Ba₂NiPdO₆ (P3m1, No. 156) was studied in PET-OMAD-S (machine-learned potential) (remark: doubtful), where its conventional cell volume (Z = 1) equals 138.4 Å³.